Within r2SCAN with HSE06 band edges, a native tin interstitial (Sn$_{\mathrm{i}}$) in β-tin tetraborate (remark: further charges may be stable) is found to have a zero-phonon transition energy for electron capture by the q = +4 defect of 2.78 eV, a lattice relaxation energy for electron capture by the +4 charge state of 1.17 eV, a mean energy of the phonons coupled to electron capture by a center of charge +4 of 94 meV, a lower bound on the electron–phonon coupling strength (Huang–Rhys S) for electron capture at defect charge +4 of 12.4 and an E$_{em}$ (radiative e⁻ capture, initial charge +4) of 1.62 eV.
Within r2SCAN with spin–orbit coupling, holes in HgCd2O3 (Imm2) (remark: The undoped crystal's own electrons and holes change the coefficient by 10 μV/K or more up to 10²⁰ per cm³ at 300 K, up to 10²⁰ at 600 K and up to 10²¹ at 900 K, and the second set's often at heavier doping and lower temperature too. Those values, of which some even have their sign reversed, hang on the gap, and on giving electrons and holes the same relaxation time. r2SCAN usually makes a gap too narrow. HSE06 gives these bands a gap of 0.29 eV) is found to have a thermoelectric power at 600 K and a carrier density of 1e+18 cm⁻³ of -62 uV/K, a thermoelectric power at 600 K and a carrier density of 1e+19 cm⁻³ of -51 uV/K, a thermoelectric power at 600 K and a carrier density of 1e+20 cm⁻³ of 86 uV/K and a thermoelectric power at 600 K and a carrier density of 1e+21 cm⁻³ of 170 uV/K.
Within r2SCAN+rVV10, melt-quenched amorphous In-Sn-Ga-W-O (cation ratio In:Sn:Ga:W = 41:23:19:17) (remark: a learned potential made the glass) is found to have a harmonic c$_{V}$ at 500 K of 0.428 kJ/(kg K) and a harmonic c$_{V}$ at 600 K of 0.443 kJ/(kg K).
Fr$_{2}$BaZn$_{3}$F$_{12}$ (R$\bar{3}$m, no. 166) was studied in DFT (r2SCAN), where its average net Bader charge per Fr atom equals 0.97 e, its average net Bader charge per Ba atom equals 1.75 e, its average net Bader charge per Zn atom equals 1.68 e and its average net Bader charge per F atom equals -0.73 e.